| compound | symmetry | case | method | remark | surface energy [J/m²] |
|---|---|---|---|---|---|
| Fe<sub>2</sub>Pd<sub>8</sub>Sb | No. 12 | (001) surface, 11.8 Å thin film | PET-OMat-S (machine-learned potential) | - | 1.6 |
| MoRuAl4 | Cmmm | (100) surface, 9.0 Å film | PBEsol | - | 1.8 |
| VB<sub>3</sub> | No. 166 | (10-14) surface | r2SCAN | - | 2.9 |
| EuCo<sub>2</sub>As<sub>2</sub> | No. 139 | (101) surface, outermost layer half a layer of Eu, subsurface Co | r2SCAN | - | 1.3 |
| AgMg2AlS4 | I-42m | (110) surface | r2SCAN+rVV10 | - | 0.8 |
| NaYCd2Te2Se2 | P-3m1 | (01-14) surface | r2SCAN+rVV10 | - | 0.5 |
| Li<sub>6</sub>Sb<sub>2</sub>O<sub>7</sub> | No. 1 | (10-1) surface | r2SCAN | - | 0.5 |
| ScInO<sub>3</sub> | No. 148 | (0001) surface | r2SCAN | - | 1.4 |
| Eu5Pd2 | C2/c | (001) surface, 3.8 Å film | PET-OMat-S (machine-learned potential) | - | 0.6 |
| Ag<sub>2</sub>P<sub>2</sub>O<sub>7</sub> | No. 12 | (001) surface, outermost layer half a layer of Ag, subsurface 2 O | r2SCAN | - | 0.5 |
| ZrNb3O6 | R-3 | (21-31) surface | r2SCAN | - | 1.2 |
| La6TaO12 | R-3 | (31-42) surface | r2SCAN | - | 0.8 |
| BiSbTe | No. 62 | (101) surface, outermost layer BiTe, subsurface Te | r2SCAN+rVV10 | - | 0.4 |
| Ti4CN3 | P2/c | (010) surface, ending in Ti2N2 over Ti2CN | r2SCAN | - | 3.0 |
| A15 Zr<sub>3</sub>Sn | - | (310) surface | r2SCAN | - | 1.6 |
| Mg<sub>3</sub>VS<sub>4</sub> | No. 194 | (0001) surface | r2SCAN+rVV10 | may be polar | 1.6 |
| W<sub>2</sub>Ga<sub>5</sub> | No. 127 | (201) surface, outermost layer half a layer of Ga, subsurface WGa | r2SCAN | - | 1.3 |
| Zr<sub>6</sub>FeGa<sub>2</sub> | No. 189 | (11-20) surface | r2SCAN | - | 1.6 |
| delta′-Ti2N | I41/amd | (101) surface, ending in Ti over TiN | r2SCAN | - | 2.6 |
| La<sub>3</sub>Mn<sub>2</sub>Sb<sub>3</sub>O<sub>14</sub> | No. 166 | (01-12) surface | r2SCAN | - | 1.1 |
| La<sub>7</sub>YO<sub>12</sub> | No. 15 | (111) surface | r2SCAN | - | 0.8 |
| Ba<sub>3</sub>Sr | No. 63 | (001) surface, 10.3 Å thin film | r2SCAN+SOC | doubtful: it includes the strain energy of another functional's geometry | 0.3 |
| Sm | No. 225 | (110) surface, outermost layer half a layer of Sm, subsurface Sm | r2SCAN | - | 1.0 |
| C15 ScNi<sub>2</sub> | - | (331) surface, spin-unpolarized | r2SCAN | - | 2.1 |